{"compound": "Ca2Ni", "space_group": "Cmcm", "method": "GGA-PBEsol", "unit-cell volume (12 atoms) [Å³]": 324.5}
{"compound": "CsP₄N₇", "space_group": "Pnma, no. 62", "method": "r2SCAN+rVV10", "unit cell volume (Z = 4) [Å³]": 584.2}
{"compound": "InGaNAs", "space_group": "Cm, no. 8", "method": "GGA-PBEsol", "cell volume V [Å³]": 478.9, "number of formula units Z": 6}
{"compound": "Yb₄Bi₂O", "space_group": "I4/mmm, no. 139", "method": "GGA-PBEsol", "cell volume V (14 atoms) [Å³]": 338.8}
{"compound": "NaGaSe₂", "space_group": "I-42d, no. 122", "method": "GGA-PBEsol", "cell volume [Å³]": 417.1, "number of atoms in the cell": 16}
{"compound": "CdHe₂TiF₆", "space_group": "Fm-3m, no. 225", "method": "DFT-LDA", "unit cell volume [Å³]": 520.7, "number of atoms in the cell": 40, "volume per atom [Å³]": 13.02}
{"compound": "MgO", "space_group": "Fm-3m", "method": "DFT-LDA", "volume of the unit cell (8 atoms) [Å³]": 73.31, "volume per atom [Å³]": 9.164}
{"compound": "TiVMoPt", "space_group": "F-43m, no. 216", "method": "optB88-vdW", "volume of the conventional unit cell [Å³]": 238.8, "number of atoms in the cell": 16}
{"compound": "KNbN₂", "space_group": "C2/c, no. 15", "method": "r2SCAN+rVV10", "unit cell volume (Z = 8) [Å³]": 626.2}
{"compound": "SrGa₂S₄", "space_group": "Fddd, no. 70", "method": "BLYP", "volume of the conventional unit cell [Å³]": 5786, "number of formula units Z": 32}
{"compound": "Ba₂Pd₃InGa₄", "space_group": "P-4m2, no. 115", "method": "r²SCAN", "cell volume V (10 atoms) [Å³]": 222.8}
{"compound": "AgPdAu6", "space_group": "I4/mmm", "method": "r²SCAN", "conventional cell volume [Å³]": 274.1, "number of atoms in the cell": 16, "volume per atom [Å³]": 17.13}
{"compound": "CaRhSn₃", "space_group": "I4mm, no. 107", "method": "BEEF-vdW", "volume of the unit cell [Å³]": 262.3, "number of atoms in the cell": 10}
{"compound": "Mn₂CoPd", "space_group": "P4/mmm, no. 123", "method": "GGA-PBEsol", "conventional cell volume (Z = 1) [Å³]": 51.31}
{"compound": "CuIn₃Sb₂Te₂", "space_group": "P-4m2, no. 115", "method": "rev-vdW-DF2", "unit-cell volume (8 atoms) [Å³]": 272.2}
{"compound": "Tl₃MgIn₃Br₈", "space_group": "R-3m, no. 166", "method": "r2SCAN+rVV10", "unit cell volume (hexagonal axes, Z = 3) [Å³]": 1654}